DFT results

compound & symmetry & functional & result & experiment \\
\hline
SrTiNb2N5 & P21/m & DFT-r2SCAN & density ρ 5.46 g/cm3; ΔE vs. competing phases -24 meV atom⁻¹; cohesive energy per atom 6.19 eV per atom; D(E$_F$) 0.13 per eV per atom & - \\
Ag$_3$KF$_6$ & #65 & DFT-r2SCAN & density ρ 4.78 g/cm3; ΔE vs. competing phases 22 meV atom⁻¹; cohesive energy per atom 3.11 eV per atom; D(E$_F$) 0.14 per eV per atom & - \\
norbergite-type Fe$_3$BO$_6$ & - & r²SCAN+U & density ρ 4.74 g/cm3; ΔE vs. competing phases 3 meV atom⁻¹ & - \\
Pb$_3$Au & #121 & DFT-r2SCAN & density ρ 12.36 g/cm3; ΔE vs. competing phases 1 meV atom⁻¹; cohesive energy per atom 3.03 eV per atom; D(E$_F$) 0.45 per eV per atom & density 12.8 g/cm³ (tetragonal) \\